DFT results

P₂TeO₇ (space group P1̄) was studied in r²SCAN+rVV10, where its highest mode slope equals 1.1 cm-1/GPa, its highest mode Gruneisen parameter equals 0.03, its least Gruneisen parameter of modes from 50 cm-1 equals -0.12 and its bulk modulus equals 32 GPa.

Ca on La's site in La2MgGeO6 (space group R-3) (in the growth that favours it most) was studied in r²SCAN with HSE06 band edges, where its formation energy with Fermi level at valence band top (charge -1) equals 2.63 eV.

La2Cu2Ga (space group Immm) was studied in r²SCAN, where its resistivity times mean free path along worst axis equals 15.9 ×10⁻¹⁶ Ω m².

Within r²SCAN, Ti₅C₃As₂ (space group R3̄m) is found to have a plasma frequency of 3.68 eV, a rms Fermi velocity of 3.29 ×10⁵ m/s, a resistivity times mean free path of 13.2 ×10⁻¹⁶ Ω m², a lowest plasma frequency of 3.61 eV, a highest plasma frequency of 3.81 eV and a resistivity times mean free path along best axis of 10.4 ×10⁻¹⁶ Ω m².

Within r²SCAN+rVV10 with HSE06 band edges, a Si-on-B substitution in h-boron nitride (Δμ at the growth limit of lowest defect ΔH_f) (remark: The perfect crystal gains by a distortion that a defect or a carrier set off in another calculation, so it is probably unstable at 0 K, and these numbers are for the undistorted form) is found to have a formation energy with Fermi level at valence band top (charge +1) of 0.35 eV, a formation energy with Fermi level at valence band top (charge 0) of 2.83 eV and a formation energy with Fermi level at valence band top (charge -1) of 6.01 eV.

Within PBEsol+DMFT, a neutral Au vacancy defect (site 2 of 4) in Mg₂MnAu₉ (space group P4/mmm) (periodic cell with 24 atoms) (remark: doubtful: differences from other cells or methods may come from unequal k-meshes, smearings or other settings) is found to have a largest lasting moment of a d shell in the paramagnet of 3.842 μB and a largest instantaneous moment of a d shell of 3.904 μB.

MgRu₅ (space group Pbcm) (without spin polarization) was studied in r²SCAN, where its formation energy equals 0.09 eV/atom.

TlGeRuO₆ (space group P312) was studied in r²SCAN, where its field gradient Vzz (Ru) equals 2.39 ×10²¹ V/m², its field gradient's asymmetry (Ru) equals 0.19, its quadrupole coupling size (Ru) equals 26.5 MHz, its highest NQR line (Ru) equals 7.90 MHz, its field gradient Vzz (O) equals -8.51 ×10²¹ V/m² and its field gradient's asymmetry (O) equals 0.20.

Within r²SCAN+U, Rb2PbCoF6 (space group C2/m) is found to have an electron density of states mass of 19 m_e, an effective density of conduction states at 300 K of 2.1e+21 per cm³, a distance to the next conduction band of its spin of 0.50 eV, a hole mass of 9.6 m_e, a hole density of states mass of 7.4 m_e and an effective density of valence states at 300 K of 5e+20 per cm³.

KBaSbO₄ (space group I4mm) was studied in r²SCAN shifted to the HSE06 gap, where its onset of direct absorption at 1 per μm equals 4.37 eV, its computed onset above band gap equals 0.55 eV, its onset of direct absorption at 10 per μm equals 4.85 eV, its direct absorption at 589 nm equals 0.00 per μm and its efficiency of an ideal solar cell 0.5 μm thick by direct absorption equals 0.0 %.

a Ti(0001) contact to 1L phosphorene was studied in r²SCAN+rVV10 with HSE06 band edges (remark: the sheet didn't stay whole; this method failed a lab check: a barrier's change between two contacts, against spectra), where its electron barrier equals 0.82 eV and its hole barrier equals 0.698 eV.

Within r²SCAN+U, Ba₂SnVO₆ (space group I4/mmm) is found to have a sizes of spin moments (with spin-orbit coupling, V) of 0.80 μB.